| formula | symmetry | theory | unit cell volume [Å³] | number of atoms in the cell |
|---|---|---|---|---|
| ZrFeP | Pnma | r²SCAN+rVV10 | 173.2 | 12 |